Simulation summary

tetragonal BaCu₄Al₄ (space group No. 139) was studied in r2SCAN, where its unit cell volume (18 atoms) equals 310.0 Å³.